amorphous AlZrLaTiO$_{x}$ (Al:Zr:La:Ti = 56:17:16:11) by r²SCAN+rVV10 (remark: a learned potential made the glass) → vibrational entropy at 300 K 1.98 k_B per atom, vibrational zero-point energy 79.0 meV/atom
Y3Ni2Si4 (#12) by DFT-r2SCAN → E_hull 62 meV/atom, atomization energy per atom 5.31 eV atom⁻¹, electronic DOS g(E_F) 0.50 per eV per atom, unenhanced Sommerfeld coefficient γ 10.62 mJ/(mol K²), volumetric mass density 5.17 g/cm³
Sc3TiAl4 (#123) by DFT-r2SCAN → E_hull 35 meV/atom, atomization energy per atom 4.33 eV atom⁻¹, electronic DOS g(E_F) 0.34 per eV per atom, unenhanced Sommerfeld coefficient γ 6.40 mJ/(mol K²), volumetric mass density 3.28 g/cm³
CaPt(BO3)2 (#148) by DFT-r2SCAN → vibrational entropy S_vib at T = 50 K 7 J/(mol K), vibrational entropy S_vib at T = 100 K 30 J/(mol K), vibrational entropy S_vib at T = 200 K 88 J/(mol K), vibrational entropy S_vib at T = 298 K 142 J/(mol K), vibrational entropy S_vib at T = 600 K 270 J/(mol K), vibrational entropy S_vib at T = 1000 K 384 J/(mol K)
CaRhCl6 (#148), shear strain of +3.38% between the [0001] and [11-20] directions by PBEsol+DMFT → Sommerfeld parameter γ 30.496 mJ/(mol K²)
BaFe2O4 (Cmc21) by harmonic phonons (r²SCAN, with PBEsol+U's Born charges) → r2SCAN ratio of the top to the bottom of the first phonon gap (1 if gapless) 1.09, r2SCAN-calculated energy of zero-point motion 58.8 meV/atom, S_vib(298 K, r2SCAN) 167.3 J/(mol K), molar heat capacity at constant volume at 298 K (harmonic, r²SCAN) 139.3 J/(mol K)
Zr2TiCu (#123) by DFT-r2SCAN → min. optical phonon freq. at Γ (imag. as negative) 112.4 1/cm, mean linear expansion coefficient α at 300 K 9.070 10⁻⁶/K, Grüneisen parameter at 300 K 1.422, isobaric heat capacity at 300 K 98.88 J/(mol K), entropy at 298.15 K 147.12 J/(mol K)
Sr2Au3P (#69) by DFT-r2SCAN → E_hull 42 meV/atom, atomization energy per atom 3.75 eV atom⁻¹, electronic DOS g(E_F) 0.35 per eV per atom, unenhanced Sommerfeld coefficient γ 4.92 mJ/(mol K²), volumetric mass density 9.04 g/cm³, ΔE_f with SOC -0.884 eV atom⁻¹
Nb2PbC (P63/mmc), on the lattice of Nb2GaC by PBEsol+DMFT → Sommerfeld parameter γ 4.032 mJ/(mol K²)
NbV2 (#227) by DFT-r2SCAN → E_hull 14 meV/atom, atomization energy per atom 5.31 eV atom⁻¹, electronic DOS g(E_F) 1.80 per eV per atom, unenhanced Sommerfeld coefficient γ 12.75 mJ/(mol K²), volumetric mass density 7.15 g/cm³
CaPtGeSi (#63) by DFT-r2SCAN → E_hull 0.0 meV/atom, atomization energy per atom 4.94 eV atom⁻¹, electronic DOS g(E_F) 0.35 per eV per atom, unenhanced Sommerfeld coefficient γ 3.32 mJ/(mol K²), volumetric mass density 7.20 g/cm³, ΔE_f with SOC -0.859 eV atom⁻¹
Ti0.43Nb0.36Ta0.21O2.285 glass by r²SCAN+rVV10 (remark: a learned potential made the glass) → vibrational entropy at 300 K 2.24 k_B per atom, vibrational zero-point energy 73.0 meV/atom